TiRhCoAl (space group P4mm) was studied in GGA-PBE, where its unit cell volume (4 atoms) equals 53.58 Å³.
AgSc₂Au (space group Fm3̄m) was studied in GGA-PBEsol, where its unit cell volume (Z = 4) equals 304.9 Å³.